When rhombohedral NdOF (R-3m) (at 300 K) is calculated with r2SCAN meta-GGA, the lattice thermal conductivity within one 100 nm grain (a) is 6.0 W/(m K), the lattice thermal conductivity within one 100 nm grain (b) is 6.0 W/(m K) and the lattice thermal conductivity within one 100 nm grain (c) is 3.7 W/(m K). When NaMgAs (P4/nmm, no. 129) (T = 300 K) is calculated with r2SCAN meta-GGA, the lattice thermal conductivity within one 100 nm grain (a) is 2.3 W/(m K), the lattice thermal conductivity within one 100 nm grain (b) is 2.3 W/(m K) and the lattice thermal conductivity within one 100 nm grain (c) is 1.0 W/(m K). When NaFePO4 (Pnma) (at 300 K) is calculated with r2SCAN+U, the lattice thermal conductivity within one 100 nm grain (a) is 1.6 W/(m K), the lattice thermal conductivity within one 100 nm grain (b) is 1.7 W/(m K) and the lattice thermal conductivity within one 100 nm grain (c) is 1.6 W/(m K). When SrMnRhO6 (P312, no. 149) (T = 300 K) is calculated with r2SCAN meta-GGA, the lattice thermal conductivity within one 100 nm grain (a) is 6.1 W/(m K), the lattice thermal conductivity within one 100 nm grain (b) is 6.1 W/(m K) and the lattice thermal conductivity within one 100 nm grain (c) is 2.7 W/(m K). We ran r2SCAN+U on MnHfO4 (P2/c, no. 13) (T = 300 K) and found that its lattice thermal conductivity within one 100 nm grain (a) is 4.0 W/(m K), its lattice thermal conductivity within one 100 nm grain (b) is 2.5 W/(m K) and its lattice thermal conductivity within one 100 nm grain (c) is 4.1 W/(m K). When CuPt2S4 (P2/m, no. 10) (T = 600 K) is calculated with r2SCAN meta-GGA, the lattice thermal conductivity within one 100 nm grain (a) is 3.1 W/(m K), the lattice thermal conductivity within one 100 nm grain (b) is 3.0 W/(m K) and the lattice thermal conductivity within one 100 nm grain (c) is 2.3 W/(m K). We ran r2SCAN meta-GGA on zinc oxide (P6_3mc, no. 186) (T = 300 K) and found that its lattice thermal conductivity within one 100 nm grain (a) is 19 W/(m K), its lattice thermal conductivity within one 100 nm grain (b) is 19 W/(m K) and its lattice thermal conductivity within one 100 nm grain (c) is 17 W/(m K). We ran r2SCAN meta-GGA on Gd3Y13O24 (C2) (at 600 K) and found that its lattice thermal conductivity within one 100 nm grain (a) is 3.3 W/(m K), its lattice thermal conductivity within one 100 nm grain (b) is 3.2 W/(m K) and its lattice thermal conductivity within one 100 nm grain (c) is 3.3 W/(m K).